First-principles data

r2SCAN predicts that hexagonal GaIn$_2$N$_3$ (space group P6$_1$) has a hydrogenic donor binding energy of 6.9 meV, a hydrogenic donor radius of 83.0 Å and a static dielectric constant for point-charge screening of 12.6.